Within vdW-DF3-opt2, HfMoPtS6 (space group P3m1) is found to have a mean atomic volume of 19 Å^3/atom.
Mo₂Se₈TiW (space group P3m1) (+2.4% uniaxial strain along [11-20]) was studied in rVV10, where its calculated energy gap equals 0.0 eV.
Free carriers (electrons) in double perovskite Ba₂O₆SbY was studied in r²SCAN with spin–orbit coupling, where its S at carrier concentration 1e+18 cm⁻³ and T = 600 K equals -528 uV/K, its S at carrier concentration 1e+19 cm⁻³ and T = 600 K equals -336 uV/K, its S at carrier concentration 1e+20 cm⁻³ and T = 600 K equals -185 uV/K and its S at carrier concentration 1e+21 cm⁻³ and T = 600 K equals -78 uV/K.
MoZn6 (space group Fm-3m) was studied in r2SCAN meta-GGA, where its Fermi-level spin polarization equals -72 %.
Within r2SCAN meta-GGA, Fe₄InSb₁₂ (space group Im-3) is found to have a Vzz at the Fe nucleus of 5.95 ×10²¹ V/m², an EFG asymmetry parameter η at the Fe site of 0.00, a Vzz at the In nucleus of 0.00 ×10²¹ V/m², a Vzz at the Sb nucleus of -18.8 ×10²¹ V/m², an EFG asymmetry parameter η at the Sb site of 0.62 and an abs(CQ) for Sb of 247 MHz.
Within r2SCAN meta-GGA, BiPtSbO6 (space group P-31c) is found to have an energy above the hull (EAH) of 7 meV/atom, a cohesion energy of 4.27 eV/atom, a mass density of 8.59 g/cc and a formation enthalpy with spin-orbit coupling of -1.159 eV/atom.
Within r2SCAN meta-GGA, Al₃BC (space group P6₃/mmc) is found to have a mean atoms-in-molecules (AIM) basin volume for Al of 4.7 Å3, a mean atoms-in-molecules (AIM) basin volume for B of 24.2 Å3 and a mean atoms-in-molecules (AIM) basin volume for C of 22.1 Å3.
Within r2SCAN meta-GGA, AgAlGa₂Sc₄ (space group R-3m) is found to have a n(Ga 4p) per atom summed over filled states of 2.7, a centroid of the occupied Ga 4p PDOS (EF = 0) of -2.50 eV, a n(Al 3p) per atom summed over filled states of 2.4 and a centroid of the occupied Al 3p PDOS (EF = 0) of -2.62 eV.
Within r2SCAN meta-GGA, RhTiZr (space group Imma) is found to have a Vzz at the Zr nucleus of 4.87 ×10²¹ V/m², an EFG asymmetry parameter η at the Zr site of 0.21, an abs(CQ) for Zr of 20.7 MHz, a highest-frequency Zr NQR line of 6.16 MHz, a Vzz at the Ti nucleus of 2.38 ×10²¹ V/m² and an EFG asymmetry parameter η at the Ti site of 0.51.
Within r2SCAN meta-GGA, Ga₂PdY (space group Cmcm) is found to have a Fermi velocity of 6.13 10⁵ m/s.
A self-trapped hole (STH) in CdCu₂SSe₃Sn (space group Cm) was studied in r2SCAN meta-GGA (remark: no self-trapped carrier was found), where its self-trapping energy equals 0.00 eV.
Free carriers (electrons) in Mg₂MoO₆Zn (space group R3) was studied in r²SCAN with spin–orbit coupling, where its S at carrier concentration 1e+18 cm⁻³ and T = 900 K equals -840 uV/K, its S at carrier concentration 1e+19 cm⁻³ and T = 900 K equals -641 uV/K, its S at carrier concentration 1e+20 cm⁻³ and T = 900 K equals -442 uV/K and its S at carrier concentration 1e+21 cm⁻³ and T = 900 K equals -242 uV/K.